| Crystal | Space group | Theory | Result |
|---|---|---|---|
| Dy₃Fe₂Si₃ | Cmcm | PBE | unit-cell volume 583.4 Å³; number of formula units Z 4 |
| CoPdSi₂ | P2₁ | PET-OMat-S (machine-learned potential) | unit-cell volume 100.7 Å³; number of formula units Z 2; volume per atom 12.58 Å³ |
| AuAlS₂ | P4₂/m | PBEsol | unit-cell volume (8 atoms) 201.4 Å³ |
| LuAgTe₂ | P3̄m1 | PBEsol | unit-cell volume (4 atoms) 106.3 Å³; volume per atom 26.56 Å³ |
| silver bismuth tungstate (AgBiW₂O₈) | I4̄ | r2SCAN | unit-cell volume (Z = 2) 323.5 Å³ |
| Pd₅GaAs | P4/mmm | r2SCAN | unit-cell volume 107.9 Å³; number of atoms in the cell 7 |
| titanium dioxide (TiO₂) | P4₂/nmc | PET-OMat-S (machine-learned potential) | unit-cell volume (6 atoms) 61.01 Å³ |
| Be2TeSe | P-4m2 | r²SCAN+rVV10 | unit-cell volume 78.72 Å³; number of formula units Z 1 |
| SrSnPb₂ | P4/mmm | PBE | unit-cell volume (4 atoms) 125.0 Å³; volume per atom 31.24 Å³ |
| TaHfWC3 | I4mm | PBEsol | unit-cell volume (Z = 2) 132.6 Å³ |
| CsAuS | Cmcm | PBEsol | unit-cell volume (12 atoms) 390.6 Å³; volume per atom 32.55 Å³ |
| wurtzite indium phosphide | P6₃mc | PBE | unit-cell volume (Z = 2) 105.8 Å³; volume per atom 26.44 Å³ |